Simulation summary

1. orthorhombic GaMgSrZn2 in Imm2, #44: r2SCAN absorption of a small sphere in water (400 to 700 nm) 20 μm²/μm³, absorption of a small sphere in water (700 to 1350 nm) 6.3 μm²/μm³
2. cubic Co2HfMg in Fm-3m, #225: r2SCAN absorption of a small sphere in water (400 to 700 nm) 14 μm²/μm³, absorption of a small sphere in water (700 to 1350 nm) 4.8 μm²/μm³
3. orthorhombic AsCu5Pd6 in Immm, #71: r2SCAN absorption of a small sphere in water (400 to 700 nm) 20 μm²/μm³, absorption of a small sphere in water (700 to 1350 nm) 4.5 μm²/μm³
4. tetragonal Ga4La2RhSn2 in I4/mmm, #139: r2SCAN absorption of a small sphere in water (400 to 700 nm) 13 μm²/μm³, absorption of a small sphere in water (700 to 1350 nm) 4.3 μm²/μm³
5. tetragonal OP4Sc5 in I4, #79: r2SCAN absorption of a small sphere in water (400 to 700 nm) 12 μm²/μm³, absorption of a small sphere in water (700 to 1350 nm) 7.3 μm²/μm³
6. tetragonal Pd2Sr3 in P4/mbm, #127: r2SCAN absorption of a small sphere in water (400 to 700 nm) 28 μm²/μm³, absorption of a small sphere in water (700 to 1350 nm) 6.9 μm²/μm³
7. orthorhombic GaSc2Si in Amm2, #38: r2SCAN absorption of a small sphere in water (400 to 700 nm) 15 μm²/μm³, absorption of a small sphere in water (700 to 1350 nm) 7.9 μm²/μm³
8. tetragonal Au2BaGeIn in P4/nmm, #129: r2SCAN absorption of a small sphere in water (400 to 700 nm) 21 μm²/μm³, absorption of a small sphere in water (700 to 1350 nm) 6.7 μm²/μm³
9. tetragonal AuNb3Rh2 in P4/mmm, #123: r2SCAN absorption of a small sphere in water (400 to 700 nm) 12 μm²/μm³, absorption of a small sphere in water (700 to 1350 nm) 3.9 μm²/μm³
10. hexagonal In9Ir2Sr in P6/mmm, #191: r2SCAN absorption of a small sphere in water (400 to 700 nm) 12 μm²/μm³, absorption of a small sphere in water (700 to 1350 nm) 2.5 μm²/μm³
11. monoclinic Au4Cu3Ni2 in C2/m, #12: r2SCAN absorption of a small sphere in water (400 to 700 nm) 20 μm²/μm³, absorption of a small sphere in water (700 to 1350 nm) 4.7 μm²/μm³
12. ZrTaZn4 in F-43m: r2SCAN absorption of a small sphere in water (400 to 700 nm) 16 μm²/μm³, absorption of a small sphere in water (700 to 1350 nm) 4.7 μm²/μm³
13. Ti4Ta2Nb2Mo in P-1: r2SCAN absorption of a small sphere in water (400 to 700 nm) 14 μm²/μm³, absorption of a small sphere in water (700 to 1350 nm) 4.1 μm²/μm³
14. Nb4BTe5 in C2/m: r2SCAN absorption of a small sphere in water (400 to 700 nm) 11 μm²/μm³, absorption of a small sphere in water (700 to 1350 nm) 5.7 μm²/μm³
15. monoclinic As6RaSr in Cm, #8: r²SCAN+rVV10 absorption of a small sphere in water (400 to 700 nm) 7.3 μm²/μm³, absorption of a small sphere in water (700 to 1350 nm) 2.1 μm²/μm³
16. triclinic C2CsO6Tl2 in P-1, #2: r2SCAN absorption of a small sphere in water (400 to 700 nm) 7.0 μm²/μm³, absorption of a small sphere in water (700 to 1350 nm) 7.1 μm²/μm³
17. Mg6PdAu2 in P-3m1: r2SCAN absorption of a small sphere in water (400 to 700 nm) 14 μm²/μm³, absorption of a small sphere in water (700 to 1350 nm) 3.8 μm²/μm³
18. monoclinic Ag3Ca2Zn2 in C2/m, #12: r2SCAN absorption of a small sphere in water (400 to 700 nm) 29 μm²/μm³, absorption of a small sphere in water (700 to 1350 nm) 3.8 μm²/μm³
19. trigonal As2BaCaPd2 in P-3m1, #164: r2SCAN absorption of a small sphere in water (400 to 700 nm) 28 μm²/μm³, absorption of a small sphere in water (700 to 1350 nm) 7.3 μm²/μm³
20. monoclinic CuRb2Te2 in C2/m, #12: r²SCAN+rVV10 absorption of a small sphere in water (400 to 700 nm) 1.7 μm²/μm³, absorption of a small sphere in water (700 to 1350 nm) 23 μm²/μm³
21. tetragonal Bi2Zr in I4/mcm, #140: r²SCAN+rVV10 absorption of a small sphere in water (400 to 700 nm) 9.5 μm²/μm³, absorption of a small sphere in water (700 to 1350 nm) 3.1 μm²/μm³
22. tetragonal CoGa3Ir4 in I4/mmm, #139: r2SCAN absorption of a small sphere in water (400 to 700 nm) 11 μm²/μm³, absorption of a small sphere in water (700 to 1350 nm) 5.4 μm²/μm³
23. rhombohedral Al7Y3Zn2 in R-3m, #166: r2SCAN absorption of a small sphere in water (400 to 700 nm) 11 μm²/μm³, absorption of a small sphere in water (700 to 1350 nm) 3.2 μm²/μm³
24. ZrZn4 in Imma: r2SCAN absorption of a small sphere in water (400 to 700 nm) 16 μm²/μm³, absorption of a small sphere in water (700 to 1350 nm) 5.2 μm²/μm³